Computed values

HSE06 with spin–orbit coupling run on In0.4375Al0.5625P/In0.125Al0.875P on GaAs(001) finished: valence band offset of In0.4375Al0.5625P with respect to In0.125Al0.875P = 0.034 eV, calculated E_g(In0.4375Al0.5625P) = 2.177 eV, calculated E_g(In0.125Al0.875P) = 1.949 eV
HSE06 with spin–orbit coupling run on GaSb/Hg0.1875Cd0.8125Se on Hg0.1875Cd0.8125Se(110) finished: valence band offset of GaSb with respect to Hg0.1875Cd0.8125Se = 1.248 eV, calculated E_g(GaSb) = 0.554 eV, calculated E_g(Hg0.1875Cd0.8125Se) = 1.040 eV
a dielectric-dependent hybrid with spin–orbit coupling run on interface of La0.5Y0.5Al0.75Sc0.25O3 with Na0.5Ag0.5TaO3 on Na0.5Ag0.5TaO3(001) finished: valence band offset of La0.5Y0.5Al0.75Sc0.25O3 with respect to Na0.5Ag0.5TaO3 = -0.732 eV, calculated E_g(La0.5Y0.5Al0.75Sc0.25O3) = 6.894 eV, calculated E_g(Na0.5Ag0.5TaO3) = 3.476 eV
a dielectric-dependent hybrid with spin–orbit coupling run on interface of BiYO3 with Sr0.5Pb0.5ZrO3 on Sr0.5Pb0.5ZrO3(001) finished: valence band offset of BiYO3 with respect to Sr0.5Pb0.5ZrO3 = 0.216 eV, calculated E_g(BiYO3) = 3.597 eV, calculated E_g(Sr0.5Pb0.5ZrO3) = 4.310 eV